cubic Ba₁₆ScGa₇Nb₈O₄₈ [Fm-3m] was studied in Meep, on r²SCAN with the gap of HSE06, where its extinction ratio of the wire grid at 193 nm equals 41.7 dB and its wire grid polarizer transmission (193 nm) equals 28 %. Within Meep, on r²SCAN, V3Fe3C [Fd-3m] is found to have an extinction ratio of the wire grid at 193 nm of 17.6 dB and a wire grid polarizer transmission (193 nm) of 31 %. trigonal Y₃Te₂S [P-3m1] was studied in Meep, on r²SCAN+rVV10, where its extinction ratio of the wire grid at 193 nm equals 24.8 dB and its wire grid polarizer transmission (193 nm) equals 29 %.